chalcopyrite AlAgSe₂ / vdW-DF3-opt2 / unit cell volume (16 atoms): 393.8 Å³
Sr3PbSe4 in Pmmm / PBEsol / unit cell volume (8 atoms): 235.8 Å³
Ga₂MnSc₆ in P6̄2m / r2SCAN / cell volume V (9 atoms): 190.2 Å³
Fe₂MnTa₃ in P4/mmm / TM / volume of the conventional unit cell: 84.42 Å³ / number of atoms in the cell: 6 / volume per atom: 14.07 Å³
UPdSb in P63/mmc / LDA (remark: doubtful: this method may have relaxed the cell to another structure than the given one) / cell volume V: 116.2 Å³ / number of formula units Z: 2
Al₂Ga₂In₂SbAs₅ in P1 / LDA / volume of the unit cell: 297.7 Å³ / number of atoms in the cell: 12 / volume per atom: 24.81 Å³
WSrN₃ in P2₁/c / r2SCAN / unit cell volume: 297.2 Å³ / number of atoms in the cell: 20 / volume per atom: 14.86 Å³
OsAsP in Pmn2₁ / r2SCAN / unit cell volume: 95.34 Å³ / number of atoms in the cell: 6
CuAgK₂O₄ in Amm2 / r2SCAN / volume of the conventional unit cell: 289.9 Å³ / number of atoms in the cell: 16
MgAg2SnSe4 in I-42m / PBEsol / cell volume (Z = 2): 428.2 Å³
TaGaCGe in P3m1 / SevenNet-0 (machine-learned potential) (remark: doubtful: it relaxed to a cell whose proportions differ from the given one's by over 8%) / unit cell volume (8 atoms): 136.1 Å³
GaCu₄Pd₇ in P3̄m1 / PBEsol / volume of the unit cell (12 atoms): 161.6 Å³
Ta₂AlLaO₈ in P2 / PBE / volume of the unit cell: 148.9 Å³ / number of atoms in the cell: 12 / volume per atom: 12.41 Å³
CaPt5P in P4/mmm / r2SCAN / cell volume: 112.7 Å³ / number of atoms in the cell: 7 / volume per atom: 16.10 Å³
Zn4Te3O in P-43m / SevenNet-0 (machine-learned potential) / unit-cell volume (8 atoms): 198.3 Å³
VNbN₂ in P6̄m2 / PBE / volume of the conventional unit cell (Z = 1): 39.22 Å³
ordered Sb₂S₁.₅Te₁.₅ in C2/m / rVV10 / unit-cell volume (20 atoms): 608.5 Å³
PbMgSr₂Te₄ in P2/m / PBEsol / volume of the conventional unit cell: 263.9 Å³ / number of formula units Z: 1
MgAl2Se2S2 in R-3m / r2SCAN / volume of the conventional unit cell (hexagonal axes, 21 atoms): 484.9 Å³
PdCl₃ in Immm / r2SCAN+rVV10 / volume of the unit cell: 688.6 Å³ / number of atoms in the cell: 32
Mn3Fe2Ni5 in P4/mmm / SevenNet-0 (machine-learned potential) / cell volume: 119.6 Å³ / number of atoms in the cell: 10
Pt₂Ta in Cmcm / MACE-MPA-0 (machine-learned potential) / volume of the unit cell (Z = 4): 195.9 Å³ / volume per atom: 16.33 Å³
CrO in P4₂/mmc / LDA / volume of the unit cell (Z = 2): 40.04 Å³ / volume per atom: 10.01 Å³
Sc₃Ca₂Se₆ in C2/m / HISS / volume of the conventional unit cell: 534.3 Å³ / number of formula units Z: 2 / volume per atom: 24.29 Å³
CoSr₂Se₄ in Pc / r2SCAN / volume of the conventional unit cell: 1784 Å³ / number of formula units Z: 10 / volume per atom: 25.49 Å³
ZnHg₂PbSe₄ in Pm / BEEF-vdW / unit cell volume: 251.6 Å³ / number of formula units Z: 1 / volume per atom: 31.45 Å³
Tl2Re3S6 in C2/c / r2SCAN / unit cell volume (88 atoms): 1945 Å³ / volume per atom: 22.10 Å³
ZnCuAgSiTe₄ in I4̄ / PBEsol / volume of the conventional unit cell (16 atoms): 438.9 Å³
SnPb₂Se₃ in P3̄m1 / PBEsol / unit cell volume (Z = 1): 170.5 Å³
Ba2Ge2HF in Amm2 / r2SCAN / cell volume V (12 atoms): 294.5 Å³
Ga₃Ti₂Hf₃H in P6₃/mcm / r2SCAN / cell volume (18 atoms): 288.9 Å³
Ru₂CaGeAs in I4mm / r2SCAN / unit cell volume: 179.7 Å³ / number of atoms in the cell: 10